Formula; Symmetry; System; Method; Result
TiNiSi4; R-3m; ε_[11-20] = +0.75%, uniaxial; DFT-HSE06; "electronic density of states near the Fermi level (within about 0.2 eV) 0.262 states/eV per atom; elastic strain energy 0.372 meV/atom; stress along the uniaxial loading direction (positive for tension) 1.143 GPa"
Cs2ReBrCl5; I4mm; -; r2SCAN+rVV10; magnitude of the spin contribution to the rhenium magnetic moment in the presence of SOC 1.79 μB
Ca3NCl3; P21/m; -; DFT-r2SCAN; "m_e* (DOS) 1.1 m0; conduction band effective density of states N_c at room temperature 3.1e+19 per cm³; energy difference between the first and second conduction bands 0.00 eV; effective hole mass 17 m0; m*_DOS,h 18 m0; hole effective density of states (Nv) at room temperature 2e+21 per cm³"
SrZn2N2; P-3m1; -; DFT-r2SCAN; "mass density 6.10 g/cm³; energy relative to the most stable decomposition products -5 meV/atom; cohesive energy of the solid 3.29 eV/atom"
CaAu2Ga; R-3m; -; DFT-r2SCAN; "reflectance trough wavelength 410 nm; reflectance at the local minimum of the reflection spectrum 25 %"
Cs2NaVH6; P-3m1; -; DFT-r2SCAN; "V_zz at the H nucleus 0.50 ×10²¹ V/m²; H quadrupolar asymmetry parameter η_Q 0.03; H quadrupolar coupling magnitude 0.034 MHz; highest zero-field quadrupole resonance frequency of the H nuclei 0.026 MHz"
Sn2SeTe; -; two-dimensional crystal, biaxial strain ε_∥ = -2.4%; r2SCAN-L; calculated minimum direct energy gap 0.620 eV
KBaSnNbO6; F-43m; -; DD-r2SCANH with spin-orbit coupling; calculated energy band gap 5.74 eV